Computed values

DFT-r2SCAN run on Li2BeB (R3m) finished: unit cell volume (hexagonal axes) = 128.3 Å³, number of atoms in the cell = 12
DFT-PBEsol run on lutetium disilicate (No. 11) finished: unit-cell volume (Z = 2) = 269.1 Å³